Computed values

Formula & Symmetry & System & experimental value & Theory & Result \\
\hline
RuAu & P-3m1, no. 164 & - & - & PBEsol+DMFT & computed energy band gap 0.00 eV \\
PdAg5Au4 & P4/mmm & - & - & r2SCAN & mean imaginary part of the interband dielectric function from 800 to 2500 nm 20 \\
BaY2MgO5 & Immm, no. 71 & - & - & r2SCAN & single-crystal elastic constant C44 60.9 GPa; single-crystal elastic constant C55 121 GPa; single-crystal elastic constant C66 51.2 GPa \\
CaYAsS & R3m, no. 160 & - & - & r2SCAN & electric field gradient V_zz at Ca 0.039 ×10²¹ V/m²; η_Q(Ca) 0.00; magnitude of the Ca quadrupole coupling constant 0.039 MHz; highest-frequency Ca NQR line 0.008 MHz; electric field gradient V_zz at Y 1.11 ×10²¹ V/m²; η_Q(Y) 0.00 \\
BaCa2Te3 & P-3m1, no. 164 & electrons in the conduction band & - & HSE06 + SOC & thermopower at 600 K for a doping level of 1e+18 cm⁻³ -572 uV/K; thermopower at 600 K for a doping level of 1e+19 cm⁻³ -375 uV/K; thermopower at 600 K for a doping level of 1e+20 cm⁻³ -188 uV/K; thermopower at 600 K for a doping level of 1e+21 cm⁻³ -53 uV/K \\
ordered Cs0.5K0.5Se & Pmmn, no. 59 & - & - & r²SCAN+rVV10 & ΔH_f -1.10 eV atom⁻¹ \\
NaZrO(PO4) & C2/c, no. 15 & - & - & r²SCAN shifted to the HSE06 gap & lowest photon energy with direct absorption coefficient α_dir ≥ 1 μm⁻¹ 6.28 eV; computed absorption onset energy minus bandgap 0.40 eV; lowest photon energy with direct absorption coefficient α_dir ≥ 10 μm⁻¹ 6.39 eV; optical absorption coefficient for vertical transitions at a wavelength of 589 nm 0.00 per μm; ideal solar cell efficiency for a 0.5 μm thick absorber with direct absorption only 0.0 % \\
Rb3YF6 & I4/mmm & - & - & r2SCAN & in-plane electron effective mass m*_ab 0.55 mₑ; electron mass parallel to the c-axis 0.68 mₑ \\
LiBa4Np3O12 & Im-3m, no. 229 & - & - & HSE06 & computed energy band gap 3.06 eV \\
TaVSe4 & C2/m, no. 12 & - & - & r²SCAN+rVV10 & Ta 5d contribution to N(E_F) in states per eV per Ta atom 0.22; V 3d contribution to N(E_F) in states per eV per V atom 0.50; Se 4p contribution to N(E_F) in states per eV per Se atom 0.097 \\
ordered Ga0.5Al0.5N (110) surface & Pmc21, no. 26 & terminated by GaAlN2 over GaAlN2 & - & r2SCAN & filled surface-state level above E_v 0.33 eV; energy of the lowest unoccupied surface state below the CBM 0.56 eV; mean in-plane tensile surface stress -1.6 N/m \\
δ-lithium aluminum oxide & - & - & - & r2SCAN & Fröhlich coupling constant α for electrons 2.18; polaron binding energy for electrons 210 meV; polaron effective mass m*_p (electron) 0.71 mₑ; valence-band Fröhlich constant 4.36; polaron binding energy for holes 427 meV; polaron-renormalized hole effective mass 7.7 mₑ \\
Fe2Rh & P4/mmm & - & - & r2SCAN & ħω_p (intraband, unscreened) 4.90 eV; lowest bare plasma energy over all polarisations 4.80 eV; energy of the lowest-lying plasmon 8.75 eV; fraction of incident sunlight absorbed by an opaque specimen 39 %; luminous transmittance T_lum for a 10 nm thin film 15 %; spectral extent of optical hyperbolicity 0.00 eV \\
2H-elemental silver & - & - & Ag (Fm-3m): plasma energy = 9.17 eV (Drude fit to measured dielectric function), electron–phonon coupling constant = 0.1 (empirical, from tunnelling, Tc and specific heat) & r2SCAN & plasma frequency ω_p 9.3 eV; RMS Fermi speed 1.46 ×10⁶ m/s; spin-summed Fermi-level DOS 0.26 per eV per atom; electron-phonon coupling parameter λ_ep 0.15; electron-phonon coupling parameter for transport 0.14; phonon energy at which the cumulative transport electron-phonon coupling reaches half its total 12 meV \\
Eu(SH)I & P63mc, no. 186 & - & - & r²SCAN+rVV10 & hole effective density of states (Nv) at 300 K 3.5e+21 cm^-3; spacing between the uppermost valence band and the next one of like spin 0.00 eV; energy distance to the opposite-spin VBM 2.96 eV \\
rosiaite-type lead metaantimonate & - & p-type transport & - & r²SCAN + SOC & maximum power factor per unit relaxation time (PF/τ) at 300 K 7.1 ×10¹⁰ W/(m K² s); maximum power factor per unit relaxation time (PF/τ) at 600 K 26 ×10¹⁰ W/(m K² s); maximum power factor per unit relaxation time (PF/τ) at 900 K 49 ×10¹⁰ W/(m K² s) \\